Simulation summary

[r2SCAN with HSE06 band edges] scheelite-type SrMoO4 (I4_1/a), Sr(i) center (remark: further charges may be stable): emission width at 300 K (hole capture at charge +1) = 0.64 eV
[r2SCAN] monoclinic NaBaB5O9 (P2_1/c): energy above hull = 0.0 meV/atom, cohesive energy = 6.45 eV/atom, density = 3.18 g/cm³; vs observed: density = 3.232 g/cm³ (calculated from X-ray cell, X-ray diffraction)
[v2-sregTM] monoclinic TaMn2S6 (C2/m), atomically thin sheet, 1L nanosheet: density of states within about 0.2 eV of the Fermi level = 0.360 states/eV per atom, spin polarisation near the Fermi level = -83.39 %, largest spin moment on one atom = 2.607 μB
[PET-OMat-S (machine-learned potential)] monoclinic MgZn2C3N6 (C2/m): mean lattice thermal conductivity at 300 K = 3.197 W/(m K), mean lattice thermal conductivity at 300 K with a single isotope of each element = 3.207 W/(m K)
[r2SCAN] trigonal Y2O2Se (P-3m1): bulk modulus = 118 GPa
[r2SCAN] tetragonal Al2CO (I-42d), T = 600 K: median free path (heat carriers) = 15 nm, median speed (heat carriers) = 5.4 km/s, median lifetime (heat carriers) = 2.6 ps
[r2SCAN] tetragonal Nb3MoRu2 (P4/mmm): bulk modulus = 241 GPa
[r2SCAN] orthorhombic MgThSe3 (Cmcm): quadrupole coupling size (Th) = 1321 MHz, highest NQR line (Th) = 386 MHz
[a dielectric-dependent hybrid + SOC] K0.5Ag0.5NbO3/KNbO3 on NdScO3(001) (remark: this method failed a lab check: barrier for electrons): electron barrier from the first layer into the second = -0.082 eV
[r2SCAN] orthorhombic Nb3RuB7 (Cmcm): states at the Fermi level = 0.24 per eV per atom
[r2SCAN+rVV10] monoclinic CdSb2F8 (C2/m): exfoliation energy = 23.5 meV/Å², exfoliation energy = 73 meV/atom, exfoliation energy without relaxing the layer = 30.1 meV/Å², layer ionisation energy = 7.03 eV
[r2SCAN+rVV10 with HSE06 band edges] monolayer MoSSe (Se side down) in contact with RuAl (110) (remark: this method failed a lab check: a barrier's change between two contacts, against spectra): electron barrier = 0.916 eV, hole barrier = 1.031 eV
[r2SCAN+rVV10] tetragonal Sr3BiSe4 (I4/mmm): mean Bader basin volume (Sr) = 19.5 Å³, mean Bader basin volume (Bi) = 29.3 Å³, mean Bader basin volume (Se) = 38.1 Å³
[r2SCAN] hexagonal RhCu7 (P-6m2), at 2.5 gigapascals: lattice constant a = 4.045 Å, lattice constant c = 7.242 Å, density = 8.863 g/cm³, mean distance to the nearest neighbour = 2.349 Å, shortest distance from Cu to its first shell of neighbours = 2.335 Å, longest distance from Cu to its first shell of neighbours = 2.642 Å
[r2SCAN] LiZn(CO3)(OH) (Pmn21): vibrational free energy (50 K) = 123 meV/atom, vibrational free energy (100 K) = 121 meV/atom, vibrational free energy (200 K) = 114 meV/atom, vibrational free energy (298 K) = 100 meV/atom, vibrational free energy (600 K) = 29 meV/atom, vibrational free energy (1000 K) = -112 meV/atom
[HSE06] wurtzite BeO (P6_3mc), V(O)–B(Be) (remark: B_Be–v_O(-5) can rearrange into a lower defect; B_Be–v_O(-5) is lower with its parts further apart; some electrons of B_Be–v_O(-5) may be the host's own; B_Be–v_O(-5) may not be converged; B_Be–v_O can rearrange into a lower defect; shallow levels aren't counted): lowest stable charge = -5 e
[r2SCAN] tetragonal Cd5OS4 (I-4m2), V(Cd)× center, Cd-rich chemical potentials: formation energy = 3.81 eV
[r2SCAN] monoclinic Na2LiInF6 (P2_1/c): field gradient Vzz (Na) = -0.70 ×10²¹ V/m², field gradient's asymmetry (Na) = 0.85, quadrupole coupling size (Na) = 1.76 MHz, highest NQR line (Na) = 0.981 MHz, field gradient Vzz (Li) = 0.046 ×10²¹ V/m², field gradient's asymmetry (Li) = 0.21
[r2SCAN] rhombohedral Fr4KLiGa2F12 (R-3m): energy above hull = 0.0 meV/atom, density = 5.93 g/cm³, formation energy with spin-orbit coupling = -3.056 eV/atom
[r2SCAN+rVV10] GeSe (100) (Pnma)/InPO4 (001) (Cmcm) interface: shortest distance across = 1.85 Å
[r2SCAN] cubic Ca3YAs3 (P2_13): elastic constant (C11) = 116 GPa, elastic constant (C12) = 23.9 GPa, elastic constant (C44) = 28.6 GPa
[r2SCAN] Zr2PdN (R3m), on the lattice of Ti2PdN: density of states within about 0.2 eV of the Fermi level = 0.400 states/eV per atom, mean Fermi velocity = 4.285 10⁵ m/s, Drude plasma energy (mean over directions) = 4.053 eV, Drude plasma energy (in the basal plane) = 4.745 eV, Drude plasma energy (along c) = 2.060 eV, resistivity times mean free path, ρλ (mean over directions) = 15.84 10⁻¹⁶ Ω m²
[r2SCAN] tetragonal RbMgAs (P4/nmm): hole mass (harmonic mean over directions) = 0.655 m_e, shear modulus (Hill average) = 17.65 GPa, Young's modulus (Hill average) = 43.36 GPa, elastic constant C11 = 68.08 GPa, elastic constant C12 = 8.62 GPa
[r2SCAN shifted to the HSE06 gap] monoclinic Rb4RuO5 (C2): refractive index at 589 nm (along b) = 1.86, refractive index at 589 nm (at 60° from a) = 1.91, refractive index at 589 nm (at 21° from c) = 2.12